First-principles data

We ran HSEsol on inverse Heusler Mn2NiGa (space group F-43m, no. 216) and found that its cell volume is 217.8 Å³ and its number of atoms in the cell is 16. We ran r²SCAN on SrPtIn2 (space group Cmcm, no. 63) and found that its cell volume V (16 atoms) is 393.1 Å³ and its volume per atom is 24.57 Å³. We ran r²SCAN on Ca3PClI2 (space group P4/mmm, no. 123) and found that its unit cell volume is 220.4 Å³ and its number of atoms in the cell is 7. When AlGa3Sb4 (space group P3m1, no. 156) is calculated with SevenNet-0 (machine-learned potential), the unit cell volume is 241.0 Å³, the number of formula units Z is 1 and the volume per atom is 30.12 Å³. We ran GGA-PBE on WTiCSi (space group R3m, no. 160) and found that its unit cell volume (hexagonal axes, Z = 3) is 157.7 Å³. We ran rev-vdW-DF2 on HfMoTe2SeS (space group P-3m1, no. 164) and found that its unit cell volume (12 atoms) is 294.0 Å³ and its volume per atom is 24.50 Å³. We ran HSE06 on LaZn3N3 (space group P63/m, no. 176) and found that its unit cell volume is 207.9 Å³ and its number of atoms in the cell is 14. We ran r²SCAN on Ba3HfNb2O9 (space group P4/mmm, no. 123) and found that its volume of the unit cell is 209.9 Å³, its number of formula units Z is 1 and its volume per atom is 14.00 Å³. We ran CHGNet 0.3.0 (machine-learned potential) on beta-zinc metaphosphate and found that its unit cell volume (72 atoms) is 1011 Å³. When RbICl2 (space group P63/mmc) is calculated with GGA-PBEsol, the unit cell volume is 366.7 Å³ and the number of atoms in the cell is 8. We ran HSE06 on SrCa3Ge4 (space group Cm, no. 8) and found that its volume of the conventional unit cell is 414.6 Å³ and its number of formula units Z is 2. We ran MACE-MPA-0 (machine-learned potential) on Mg3Ni4Pd2Sb3 (space group Imm2, no. 44) and found that its unit cell volume (Z = 2) is 378.5 Å³. We ran r²SCAN on CuTa2O6 (space group P21/c) and found that its cell volume V is 412.2 Å³ and its number of formula units Z is 4. When TiSn2S6 (space group P-31m, no. 162) is calculated with r2SCAN+D3(BJ), the unit cell volume (9 atoms) is 197.9 Å³ and the volume per atom is 21.99 Å³. When Mg2SiTe2Se2 (space group Fmm2, no. 42) is calculated with r2SCAN+D4, the cell volume (28 atoms) is 844.4 Å³ and the volume per atom is 30.16 Å³. We ran r²SCAN on Ti2IrAl3 (space group R-3m) and found that its conventional cell volume (hexagonal axes, Z = 3) is 276.6 Å³. When SmZn5 (space group P6/mmm, no. 191) is calculated with GGA-PBEsol, the unit cell volume is 102.0 Å³ and the number of formula units Z is 1. We ran r²SCAN on Sc3GaC (space group Pm-3m, no. 221) and found that its conventional cell volume is 89.10 Å³ and its number of atoms in the cell is 5. We ran r²SCAN on Hf2WIrO8 (space group Cmm2, no. 35) and found that its unit cell volume is 284.0 Å³ and its number of atoms in the cell is 24. We ran HSE12s on MgY2ScN (space group P4/mmm, no. 123) and found that its volume of the unit cell (Z = 1) is 107.6 Å³ and its volume per atom is 21.52 Å³. We ran HSE06 on Cu4Al4Si7P12Se4 (space group P-4, no. 81) and found that its cell volume is 600.2 Å³, its number of atoms in the cell is 31 and its volume per atom is 19.36 Å³. We ran r2SCAN+U on BaMn2Fe4O11 (space group Cc, no. 9) and found that its volume of the unit cell (Z = 4) is 784.8 Å³ and its volume per atom is 10.90 Å³. We ran r²SCAN on La7TbBi7IO32 (space group P1, no. 1) and found that its cell volume V is 704.6 Å³ and its number of atoms in the cell is 48. When CaS2O7 (space group P21/c) is calculated with r²SCAN, the volume of the unit cell is 642.4 Å³ and the number of atoms in the cell is 40.